GGA-PBEsol run on Mo2WNb [P4/mmm] finished: unit-cell volume (4 atoms) = 63.55 Å³
r²SCAN run on AlMg14CuO16 [Pmmm] finished: unit cell volume (32 atoms) = 297.3 Å³
r²SCAN run on Ge3SeS2 [Cmc21] finished: unit cell volume (Z = 4) = 565.9 Å³
r²SCAN run on Pt2NpGeSi [P4/nmm] finished: conventional cell volume (10 atoms) = 181.9 Å³
Vashishta (force field) run on α-cristobalite SiO2 [P41212] finished: volume of the unit cell = 162.5 Å³, number of atoms in the cell = 12, volume per atom = 13.54 Å³
r²SCAN run on LiCu3Re6Te3Se6S2 [R-3c] finished: volume of the unit cell (hexagonal axes) = 2953 Å³, number of formula units Z = 6
LC-ωPBE run on ZnSe [R3m] finished: unit cell volume (hexagonal axes) = 527.6 Å³, number of atoms in the cell = 24
r²SCAN+rVV10 run on MnGe2Te4 [R-3m] finished: unit cell volume (hexagonal axes) = 569.1 Å³, number of atoms in the cell = 21
r²SCAN run on GaNi4O8 [I-4m2] finished: unit cell volume = 260.8 Å³, number of formula units Z = 2, volume per atom = 10.03 Å³
MACE-MPA-0 (machine-learned potential) run on InAu6Ge [Fmmm] finished: volume of the unit cell = 610.3 Å³, number of atoms in the cell = 32
r²SCAN run on GaHf4GeC2 [P-6m2] finished: unit cell volume (Z = 1) = 128.1 Å³, volume per atom = 16.01 Å³
r²SCAN+rVV10 run on ordered CdTe0.2Se0.8 [P3m1] finished: volume of the conventional unit cell (20 atoms) = 592.2 Å³